compound, case, method, remark, result
Sn in place of Si at the interface of C54-TiSi2(311) on Si(111), 1.3×10¹⁴ per cm², HSE06, an idealized interface; the same calculation in r2SCAN failed its lab check, electron barrier height 0.38 eV; p-type Schottky barrier height 0.77 eV
hexagonal La(0001)/InGaO3(0001) contact, -, r2SCAN+rVV10 with HSE06 band edges, this method failed a lab check: a barrier's change between two metals on one substrate, Ec − EF at the interface -0.490 eV; EF − Ev at the interface 3.79 eV
Pt(111)/Li2O(111) contact, -, r2SCAN+rVV10 with HSE06 band edges, this method failed a lab check: a barrier's change between two metals on one substrate, Ec − EF at the interface 5.37 eV; EF − Ev at the interface 1.29 eV
Cmcm ZrSi2(021) on I4/mmm Nd2O2Te(103), -, r2SCAN+rVV10 with HSE06 band edges, this method failed a lab check: a barrier's change between two metals on one substrate; 4f levels left out, Ec − EF at the interface 1.02 eV; EF − Ev at the interface 1.15 eV
CdSe(10-10) with a Ta overlayer, -, r2SCAN with HSE06 band edges, this method failed a lab check: a barrier's change between two contacts on one III–V crystal; this method failed a lab check: a barrier's change between two nitrides or other such compounds on Si or Ge, Ec − EF at the interface -0.451 eV; EF − Ev at the interface 1.87 eV
P63/mmc Zr(0001) on Pnma LaCrO3(110), -, r2SCAN+rVV10 with HSE06 band edges, this method failed a lab check: a barrier's change between two metals on one substrate, Ec − EF at the interface 1.61 eV; EF − Ev at the interface 2.80 eV
Ge(100) with a V3Sn overlayer, -, r2SCAN with HSE06 band edges, this method failed its lab check, Ec − EF at the interface 0.57 eV; EF − Ev at the interface 0.08 eV
Pt3Ge(101)/SnO2(101) contact, -, r2SCAN+rVV10 with HSE06 band edges, this method failed a lab check: a barrier's change between two metals on one substrate, Ec − EF at the interface 0.453 eV; EF − Ev at the interface 2.40 eV
Si(110) with a Cr3Si overlayer, -, r2SCAN with HSE06 band edges, -, Ec − EF at the interface 0.37 eV; EF − Ev at the interface 0.75 eV
TmMg(110)/TiO2(110) (P42/mnm) contact, -, r2SCAN+rVV10 with HSE06 band edges, this method failed a lab check: a barrier's change between two metals on one substrate; 4f levels left out, Ec − EF at the interface 0.35 eV; EF − Ev at the interface 3.02 eV
ScSe on ZnO(000-1), -, r2SCAN with HSE06 band edges, this method failed its lab check, Ec − EF at the interface -0.03 eV; EF − Ev at the interface 2.53 eV
"Si(110) with a PtSi overlayer, with segregated Pd", -, r2SCAN with HSE06 band edges, this method failed its lab check, Ec − EF at the interface 0.74 eV; EF − Ev at the interface 0.38 eV